With the Bethe-Salpeter equation (on r2SCAN's bands), we obtain for CsHgSb [C2/m] a binding energy of the lowest singlet exciton by the Bethe-Salpeter equation of 0.203 eV and a height of the lowest singlet exciton above the lowest triplet of 8.8 meV. With the Bethe-Salpeter equation (on r2SCAN's bands), we obtain for NaMgScTeSe$_2$ [R3m] (gap: G0W0) a binding energy of the lowest singlet exciton by the Bethe-Salpeter equation of 0.286 eV, a separation of the first bright exciton from the lowest singlet of 22 meV, a separation of the lowest singlet from the first that isn't dark of 22 meV, a total oscillator strength of the first bright exciton of 1.72 per nm³, a best-polarised oscillator strength of the first bright exciton of 2.6 per nm³ and a height of the lowest singlet exciton above the lowest triplet of 17.9 meV.